{"compound": "LaCu3", "space_group": "Pmmn", "method": "r2SCAN", "cell volume V [Å³]": 147.3, "number of formula units Z": 2}
{"compound": "Ag1 Ti5", "space_group": "P6̄m2, #187", "method": "r2SCAN-L", "conventional cell volume [Å³]": 103.9, "number of formula units Z": 1}